DFT results

C5H12CuIN2S [P-1] by r²SCAN+rVV10 and r²SCAN -> strongest IR peak position 2130 cm⁻¹, intensity of the strongest infrared line 696 km/mol, total intensity of the IR-active modes 1508 km/mol, max. polar LO freq. 3158 cm⁻¹
LaY₂Co₆ [No. 191] by DFT (r2SCAN) -> calculated band gap 0.00 eV
KLiHgSe₂ [No. 12] by r²SCAN+rVV10 -> shortest Li–Se bond length 2.54 angstrom, shortest Hg–Se bond length 2.60 angstrom, shortest K–Se bond length 3.24 angstrom
Ge, O at an interstitial site next to O at an interstitial site (Oᵢ–Oᵢ) by hybrid DFT (HSE06) (remark: shallow levels aren't counted) -> equilibrium charge state over the whole gap 0 e
rock-salt SnSe, 119Sn Mössbauer resonance by r²SCAN+rVV10 -> Sn isomer shift δ (vs. CaSnO₃ or SnO₂) 3.68 mm/s, Mössbauer quadrupole splitting of tin 0.00 mm/s
Ni₂RhGe [No. 123] by DFT (r2SCAN) -> σ_abs/V for a small spherical nanoparticle in water at λ = 400–700 nm 12 μm²/μm³, σ_abs/V for a small spherical nanoparticle in water at λ = 700–1350 nm 3.1 μm²/μm³
tetragonal BaTe₂(112)/tetragonal Nd₂O₂Te(101) interface by r²SCAN+rVV10 -> ideal work of separation (W_sep) 0.912 J/m^2, shortest interatomic distance across the interface 2.70 angstrom, interface dipole Δ 1.44 eV
CuPtPSe₂ [No. 36] by DFT (r2SCAN) -> bulk-to-shear modulus ratio 2.57, P-wave velocity VP 4.65 km s⁻¹, transverse speed of sound 2.35 km s⁻¹, mean sound speed 2.64 km s⁻¹, ΘD 297 K, minimum lattice thermal conductivity κ_min 0.74 W/(m·K)
YSc₃O₆ [No. 206], Sc monovacancy (V_{Sc}), in the growth that favours it most by r²SCAN with HSE06 band edges -> defect formation energy ΔHD,q (q = +3, EF = EV) 3.52 eV, defect formation energy ΔHD,q (q = +2, EF = EV) 3.67 eV, defect formation energy ΔHD,q (q = +1, EF = EV) 4.54 eV, defect formation energy ΔHD,q (q = 0, EF = EV) 5.40 eV, defect formation energy ΔHD,q (q = -2, EF = EV) 8.37 eV, defect formation energy ΔHD,q (q = -3, EF = EV) 10.13 eV
Be₂Ge₂As₃P [No. 5] by hybrid DFT (HSE06) -> calculated band gap 1.33 eV
Al₄(P₂S₆)₃ [No. 5], As-on-S substitution (As_{S}), site 4c at 0.08 0.18 0.23 by r²SCAN+rVV10 with HSE06 band edges -> zero-phonon line for electron capture in charge state 0 1.93 eV, Franck-Condon shift dFC for capture of an electron by a center of charge 0 0.64 eV, mean phonon energy Eph for capture of an electron by the 0 charge state 37 meV, S (Huang–Rhys, lower bound) for e⁻ capture at q = 0 17.2, classical activation energy for non-radiative electron capture by a centre of charge 0 0.66 eV, emission peak energy for radiative electron capture in charge state 0 1.29 eV
La₃Cu₄Zn₄ [No. 71] by DFT (r2SCAN) -> 11 component of the elastic stiffness tensor in Voigt notation 83.1 GPa, 12 component of the elastic stiffness tensor in Voigt notation 51.7 GPa, 13 component of the elastic stiffness tensor in Voigt notation 58.6 GPa, 22 component of the elastic stiffness tensor in Voigt notation 112 GPa, 23 component of the elastic stiffness tensor in Voigt notation 65.6 GPa, 33 component of the elastic stiffness tensor in Voigt notation 108 GPa
Dy/GaSb(110) by r²SCAN with HSE06 band edges (remark: this method failed a lab check: a barrier's change between two contacts on one III–V crystal; this method failed a lab check: a barrier's change between two nitrides or other such compounds on Si or Ge; 4f levels left out) -> φBn 0.260 eV, φBp 0.278 eV
CrFe₂AlB₄ [No. 47] by DFT (r2SCAN) -> enthalpy of formation -0.30 eV atom⁻¹
ZrNH [No. 189] by HSE06 with spin-orbit coupling where it matters, at 300 K -> HSE06 density-of-states hole mass mdh 0.63 m₀
CaPr₂Ni₂ [No. 166] by DFT (r2SCAN) -> bulk modulus 35 GPa
Y₃IrO₇ [No. 63] by DFT (r2SCAN) -> shear modulus G 70.1 GPa, E 186 GPa, Poisson's ratio ν 0.32, ρ 6.66 g/cm³, incompressibility K 176 GPa, universal anisotropy 1.1
LaRu₃Si₇ [No. 167] by DFT (r2SCAN) -> electronic DOS at the Fermi energy 0.32 per eV per atom
CaYNi₄Si₄ [No. 123] by DFT (r2SCAN) (remark: metallic, and in good metals electrons carry most of the heat) -> bulk-to-shear modulus ratio 1.80, P-wave velocity VP 6.52 km s⁻¹, transverse speed of sound 3.68 km s⁻¹, mean sound speed 4.10 km s⁻¹, ΘD 495 K, minimum lattice thermal conductivity κ_min 1.3 W/(m·K)
BaSn₂ [No. 164], temperature: 300 by Boltzmann equation in PET-OMat, on a structure that the potential relaxed and DFT didn't (remark: without scattering by electrons; metallic, and in good metals electrons carry most of the heat; the lattice part leaves out scattering by electrons, so may be too high) -> mean LTC at 300 K (phonon Boltzmann equation, machine-learned force field) 4.56 W/(m·K), phonon thermal conductivity in the direction of highest conductivity at 300 K from Boltzmann transport calculations with an ML potential 5.02 W/(m·K), MLIP-BTE phonon thermal conductivity at 300 K, minimised over all directions 3.65 W/(m·K), lattice thermal conductivity anisotropy ratio κ_max/κ_min at 300 K (BTE, machine-learned potential) 1.38, isotropic average of κl at 300 K in the absence of isotopic disorder (MLFF-based Boltzmann transport calculation) 4.61 W/(m·K), a-axis lattice thermal conductivity at 300 K (BTE, machine-learned potential) 5.02 W/(m·K)
LaY5Al3 [P-62m] by DFT (r2SCAN) -> 11 component of the elastic stiffness tensor in Voigt notation 97.5 GPa, 12 component of the elastic stiffness tensor in Voigt notation 47.7 GPa, 13 component of the elastic stiffness tensor in Voigt notation 23.7 GPa, 33 component of the elastic stiffness tensor in Voigt notation 98.0 GPa, 44 component of the elastic stiffness tensor in Voigt notation 36.1 GPa
PbMoF6 [P312], +1.5% uniaxial strain along [0001] by DFT (r2SCAN) -> average volume per atom 17.0 Å3/atom
Hg₂CdS₃ [No. 36] by r²SCAN+rVV10 -> first-order pressure coefficient of the electronic gap 26.7 meV/GPa, calculated dE_g/d ln V -1.65 eV, calculated direct band gap deformation potential ∂Eg,dir/∂ln V -1.65 eV, incompressibility K 62.0 GPa
monoclinic HfO2 [P21/c], +3% shear strain between [010] and [001] by DFT (PBEsol) (remark: doubtful) -> reciprocal of the direction-averaged inverse hole effective mass 2.665 m₀